Within r2SCAN+rVV10 shifted to the HSE06 gap, Tl2BeSiTe4 [I-42m] is found to have a refractive index perpendicular to the c axis at 589 nm of 3.91 and an index of refraction for c-polarized light (589 nm) of 4.30.
Bi2S3 [R-3c] was studied in r2SCAN shifted to the HSE06 gap + SOC, where its refractive index perpendicular to the c axis at 589 nm equals 4.65 and its index of refraction for c-polarized light (589 nm) equals 5.05.
K2Na2HgSb2 [R-3m] was studied in r2SCAN+rVV10 shifted to the HSE06 gap, where its refractive index perpendicular to the c axis at 589 nm equals 2.53 and its index of refraction for c-polarized light (589 nm) equals 3.86.
HgMnAl4Se8 [P-4] was studied in r2SCAN+rVV10 shifted to the HSE06 gap, where its refractive index perpendicular to the c axis at 589 nm equals 2.59 and its index of refraction for c-polarized light (589 nm) equals 2.55.
Within r2SCAN+U shifted to the HSE06 gap, SrMoAsO6 [P312] is found to have a refractive index perpendicular to the c axis at 589 nm of 2.26 and an index of refraction for c-polarized light (589 nm) of 2.02.
α-Bi2Sn2O7 [Cc] was studied in r2SCAN shifted to the HSE06 gap + SOC, where its refractive index n_a at 589 nm equals 2.30, its refractive index n along [010] at λ = 589 nm equals 2.32 and its RI (λ = 589 nm, ⊥ ab plane) equals 2.34.
Within r2SCAN+U+rVV10 shifted to the HSE06 gap, KMn2PdBr8 [P-1] is found to have a RI at 589 nm (52° from the c axis) of 2.12, a RI at 589 nm (41° from the c axis) of 2.00 and a n (λ = 589 nm, E at 31° to b) of 2.47.
Na2Sr3PaSe6 [C2/m] was studied in r2SCAN+rVV10 shifted to the HSE06 gap, where its refractive index n along [010] at λ = 589 nm equals 2.25, its RI at 589 nm (almost normal to the bc plane) equals 2.25 and its RI at 589 nm (8° from the c axis) equals 2.29.
Within r2SCAN+U shifted to the HSE06 gap, NiP2TeO9 [Pnma] is found to have a refractive index n_a at 589 nm of 1.75, a refractive index n along [010] at λ = 589 nm of 1.73 and an index of refraction for c-polarized light (589 nm) of 1.70.
Li3SmTb2Te6 [C2/m] was studied in r2SCAN+rVV10 shifted to the HSE06 gap, where its RI (λ = 589 nm, ⊥ ab plane) equals 3.03, its refractive index n along [010] at λ = 589 nm equals 3.30 and its refractive index n_a at 589 nm equals 3.30.
AlMo4S8 [R3m] was studied in r2SCAN shifted to the HSE06 gap, where its refractive index perpendicular to the c axis at 589 nm equals 3.57 and its index of refraction for c-polarized light (589 nm) equals 3.51.
Within r2SCAN+rVV10 shifted to the HSE06 gap, C30H30N2O16Y2 [P-1] is found to have a RI at 589 nm (50° from the c axis) of 1.72, a refractive index n at 12° from [100] (λ = 589 nm) of 1.76 and a n (λ = 589 nm, E at 21° to b) of 1.79.